First-principles data

When La2CoNiSi4 (#38) is calculated with DFT (r2SCAN), the energy above hull is 18 meV/atom, the cohesive energy is 5.25 eV/atom, the states at Fermi level is 0.44 per eV per atom, the unenhanced Sommerfeld coefficient is 8.32 mJ/(mol K²) and the density is 5.87 g/cm³.
We ran PBEsol+DMFT on Pt7Co (#225) (on the lattice of Ru7Co) and found that its electronic heat capacity coefficient γ is 76.616 mJ/(mol K²).
We ran r2SCAN+U+rVV10 on Na3Fe2Cl8 (#12) and found that its energy above hull is 54 meV/atom, its states at Fermi level is 0.59 per eV per atom, its unenhanced Sommerfeld coefficient is 18.1 mJ/(mol K²) and its density is 2.41 g/cm³.
When ordered Mg0.2Zn0.8Zr (#123) is calculated with DFT (r2SCAN), the energy above hull is 29 meV/atom, the cohesive energy is 3.84 eV/atom, the states at Fermi level is 0.24 per eV per atom, the unenhanced Sommerfeld coefficient is 1.14 mJ/(mol K²) and the density is 6.48 g/cm³.
We ran r2SCAN+U on NiAu2GaO4 (#164) and found that its energy above hull is 3 meV/atom, its states at Fermi level is 0.33 per eV per atom, its unenhanced Sommerfeld coefficient is 6.24 mJ/(mol K²), its density is 10.32 g/cm³ and its formation energy with spin-orbit coupling is -1.093 eV/atom.
When MoCrAs2 (#26) is calculated with DFT (r2SCAN), the energy above hull is 90 meV/atom, the cohesive energy is 3.98 eV/atom, the states at Fermi level is 0.29 per eV per atom, the unenhanced Sommerfeld coefficient is 2.72 mJ/(mol K²) and the density is 7.59 g/cm³.
We ran DFT (r2SCAN) on Ca5Al2Si2N8 (#60) and found that its vibrational entropy (50 K) is 8 J/(mol K), its vibrational entropy (100 K) is 53 J/(mol K), its vibrational entropy (200 K) is 168 J/(mol K), its vibrational entropy (298 K) is 275 J/(mol K), its vibrational entropy (600 K) is 517 J/(mol K) and its vibrational entropy (1000 K) is 721 J/(mol K).
We ran DFT (r2SCAN) on a-Ni–Ti–Hf (54 at.% Ni, 27 at.% Ti and 19 at.% Hf) (remark: a learned potential made the glass) and found that its states at Fermi level is 0.80 per eV per atom and its bare Sommerfeld coefficient is 2.3 ×10⁻⁴ k_B/K per atom.
When AgIn2 is calculated with DFT (r2SCAN), the volume change on forming from the elements is -3.84 %, the heat of formation is -12.63 kJ/mol and the energy above competing phases is -4.8 kJ/mol.
We ran r2SCAN+rVV10 on Ca2Lu2CSb2 (#139) and found that its energy above hull is 0.0 meV/atom, its cohesive energy is 4.93 eV/atom, its states at Fermi level is 0.03 per eV per atom, its unenhanced Sommerfeld coefficient is 0.56 mJ/(mol K²), its density is 6.50 g/cm³ and its formation energy with spin-orbit coupling is -1.091 eV/atom.
When a-Ta–Ti–B (49 at.% Ta, 34 at.% Ti and 17 at.% B) is calculated with DFT (r2SCAN) (remark: a learned potential made the glass), the states at Fermi level is 0.83 per eV per atom and the bare Sommerfeld coefficient is 2.3 ×10⁻⁴ k_B/K per atom.
When CdSnPAs (I212121) is calculated with PET-OMAD-S (machine-learned potential), the lowest optical phonon at the zone centre (negative if imaginary) is 50.60 cm⁻¹, the mean linear thermal expansion coefficient at 300 K is 4.085 10⁻⁶/K, the mean Grüneisen parameter at 300 K is 0.484, the heat capacity at constant pressure at 300 K is 93.28 J/(mol K) and the entropy at 298.15 K is 145.92 J/(mol K).
We ran DFT (r2SCAN) on Fe2Ni6Cu (#12) and found that its energy above hull is 60 meV/atom, its cohesive energy is 4.63 eV/atom, its states at Fermi level is 0.69 per eV per atom, its unenhanced Sommerfeld coefficient is 14.58 mJ/(mol K²) and its density is 8.93 g/cm³.
We ran DFT (r2SCAN) on MgPt2P (#62) and found that its energy above hull is 93 meV/atom, its cohesive energy is 4.83 eV/atom, its states at Fermi level is 0.22 per eV per atom, its unenhanced Sommerfeld coefficient is 2.04 mJ/(mol K²), its density is 11.77 g/cm³ and its formation energy with spin-orbit coupling is -0.680 eV/atom.
We ran r2SCAN+rVV10 on Ba2BiInSe5 (#36) and found that its vibrational entropy (50 K) is 70.2 J/(mol K), its vibrational entropy (100 K) is 172.8 J/(mol K), its vibrational entropy (200 K) is 310.5 J/(mol K), its vibrational entropy (298 K) is 396.0 J/(mol K), its vibrational entropy (600 K) is 550.8 J/(mol K) and its vibrational entropy (1000 K) is 665.1 J/(mol K).
When CrTeSe (#11) is calculated with r2SCAN+rVV10, the energy above hull is 68 meV/atom, the cohesive energy is 3.51 eV/atom, the states at Fermi level is 0.42 per eV per atom, the unenhanced Sommerfeld coefficient is 2.97 mJ/(mol K²), the density is 6.17 g/cm³ and the formation energy with spin-orbit coupling is -0.525 eV/atom.
When a (110)-oriented surface of Co4Ni3 (#71) (4.0 Å film) is calculated with PBEsol+DMFT, the electronic heat capacity coefficient γ is 200.97 mJ/(mol K²).
When BiInS2 (#166) is calculated with r2SCAN, harmonic, at constant volume, the harmonic heat capacity at 298 K by r2SCAN is 96.8 J/(mol K).
When BaMgVF6 (#163) is calculated with r2SCAN+U, the isochoric heat capacity (50 K) is 45.0 J/(mol K), the isochoric heat capacity (100 K) is 96.3 J/(mol K), the isochoric heat capacity (200 K) is 164.7 J/(mol K), the isochoric heat capacity (298 K) is 192.6 J/(mol K), the isochoric heat capacity (600 K) is 216.0 J/(mol K) and the isochoric heat capacity (1000 K) is 221.4 J/(mol K).
When Zr2Zn (#139) is calculated with DFT (r2SCAN), the energy above hull is 18 meV/atom, the cohesive energy is 4.48 eV/atom, the states at Fermi level is 0.94 per eV per atom, the unenhanced Sommerfeld coefficient is 6.69 mJ/(mol K²) and the density is 6.72 g/cm³.
When NiHf6N4 (Cmcm) is calculated with r2SCAN, harmonic, the vibrational entropy at 298 K by r2SCAN is 286 J/(mol K), the highest phonon at Γ without the LO shift by r2SCAN is 523 cm⁻¹, the most imaginary phonon (negative, or 0 if there is none) by r2SCAN is 0 cm⁻¹, the lowest optical phonon at Γ (negative if imaginary) by r2SCAN is 52 cm⁻¹, the mean phonon frequency by r2SCAN is 268 cm⁻¹ and the zero-point energy by r2SCAN is 49.9 meV per atom.
When FeSb2 (iron diantimonide) (#140) is calculated with PBEsol+DMFT, the electronic heat capacity coefficient γ is 64.35 mJ/(mol K²).
We ran PBEsol+DMFT on HfVB4 (#51) (2 + 2 superlattice) and found that its electronic heat capacity coefficient γ is 7.866 mJ/(mol K²).
We ran DFT (r2SCAN) on MoCoNi2 (#119) and found that its energy above hull is 71 meV/atom, its cohesive energy is 4.88 eV/atom, its states at Fermi level is 0.66 per eV per atom, its unenhanced Sommerfeld coefficient is 6.24 mJ/(mol K²) and its density is 9.73 g/cm³.
When DyNiIn (P-62m) (element: Ni) is calculated with r2SCAN, harmonic, at constant volume, the harmonic heat capacity at 298 K by r2SCAN is 72.6 J/(mol K).
When Rh2Pt (#71) is calculated with PBEsol+DMFT, the electronic heat capacity coefficient γ is 12.750 mJ/(mol K²).
When SrFeF6 (R-3m) is calculated with r2SCAN+U, the energy above hull is 11 meV/atom, the states at Fermi level is 0.32 per eV per atom, the unenhanced Sommerfeld coefficient is 6.08 mJ/(mol K²) and the density is 4.26 g/cm³.
We ran r2SCAN+rVV10 on LaPdSb (#194) and found that its energy above hull is 0.0 meV/atom, its cohesive energy is 5.09 eV/atom, its states at Fermi level is 0.18 per eV per atom, its unenhanced Sommerfeld coefficient is 1.29 mJ/(mol K²), its density is 8.07 g/cm³ and its formation energy with spin-orbit coupling is -1.261 eV/atom.
We ran PBEsol+DMFT on RuAu (#129) (on the lattice of NiAu) and found that its electronic heat capacity coefficient γ is 5.774 mJ/(mol K²).
When Co3P2 (cobalt(II) phosphide) (#115) is calculated with DFT (r2SCAN), the energy above hull is 76 meV/atom, the cohesive energy is 4.59 eV/atom, the states at Fermi level is 0.66 per eV per atom, the unenhanced Sommerfeld coefficient is 7.80 mJ/(mol K²) and the density is 7.05 g/cm³.
When a-Co–Fe–B–P (65 at.% Co, 5 at.% Fe, 25 at.% B and 5 at.% P) is calculated with DFT (r2SCAN) (remark: a learned potential made the glass), the vibrational entropy at 300 K is 2.80 k_B per atom and the zero-point energy is 53.6 meV/atom.
We ran DFT (r2SCAN) on ZrMoB2 (Amm2) and found that its energy above hull is 80 meV/atom, its cohesive energy is 6.64 eV/atom, its states at Fermi level is 0.15 per eV per atom, its unenhanced Sommerfeld coefficient is 1.40 mJ/(mol K²) and its density is 7.40 g/cm³.